formula	symmetry	system	theory	remark	result
Bi5Ga2O12	C2/m	-	r²SCAN	-	heat of formation -1.36 eV/atom
CsRbH2	Cmmm	neutral Cs-on-Rb antisite, under +1.2% of biaxial strain in the (110) plane, 32-atom cell, from the pure elements	AM05	-	E_form -0.02 eV
C12H8Hg2I4N6	P-1	(100) face, terminated by I over H, CH, CH, C, N and Hg, from the bulk band edges	r2SCAN+rVV10	-	surface ionisation energy 6.37 eV
Sc2PtGa3	P3m1	-	r²SCAN	-	free-carrier plasma energy without interband screening 3.03 eV; smallest eigenvalue of the unscreened plasma frequency tensor 2.62 eV; lowest plasmon energy 14.39 eV; fraction of incident sunlight absorbed by an opaque specimen 47 %; daylight transmission at 10 nm thickness 18 %; width of the hyperbolic region 0.00 eV
amorphous niobium-oxygen (28.6 at.% Nb and 71.4 at.% O)	-	Ga-on-Nb substitution (Ga_Nb), site-averaged	HSE	this method missed its lab check; a learned potential made the glass	vertical charge transition level above the VBM, charge -1 to -2 3.05 eV; unrelaxed charge transition level, energy below E_CBM, -1 → -2 in the -1 geometry 1.28 eV
MnTaO4	P-1	-	Boltzmann equation in r2SCAN+U	-	relative contribution of phonon coherences to the lattice thermal conductivity at 300 K (BTE, r2SCAN+U) 4.29 %; average phonon linewidth-to-frequency ratio at 300 K from the Boltzmann transport equation with r2SCAN+U 1.56 %
Cs3Br3F	C2/m	-	r2SCAN+rVV10	-	hole band mass in a direction inclined at 12° to [001] 1.9 m_e; hole effective mass at 12° from the a* axis 18 m_e
Mg3In2P4	P-42c	-	r²SCAN	-	mass per unit volume 3.33 g/cm^3; energy relative to competing phases 136 meV/atom; energy of cohesion 3.10 eV/atom
LaNiPtSn2	P21/m	-	r²SCAN	-	main component Vzz of the EFG tensor at La 5.73 ×10²¹ V/m²; absolute value of the nuclear quadrupole coupling constant of lanthanum 28.5 MHz; max. NQR freq. (La) 6.11 MHz; main component Vzz of the EFG tensor at Ni -2.24 ×10²¹ V/m²; electric field gradient asymmetry η at the nickel nucleus 0.60
ordered Nb2Ga0.5Al0.5C	P-6m2	-	r²SCAN	-	elastic constant C11 325 GPa; elastic constant C12 99.4 GPa; elastic constant C13 132 GPa; elastic constant C33 305 GPa; elastic constant C44 143 GPa
SnSb3Se6	P21/m	-	r2SCAN+rVV10	-	Sn 5s orbital occupancy per atom 1.8; mean energy of the filled tin 5s states measured from the Fermi level -5.66 eV; Sn 5p orbital occupancy per atom 1.8; Sb 5s orbital occupancy per atom 1.9; mean energy of the filled antimony 5s states measured from the Fermi level -8.61 eV; Sb 5p orbital occupancy per atom 2.5
Cu3Co3S8	R-3m	-	r²SCAN	-	partial DOS of Cu 3d states at EF per eV and Cu atom 0.43; partial DOS of Co 3d states at EF per eV and Co atom 0.43; partial DOS of S 3p states at EF per eV and S atom 0.53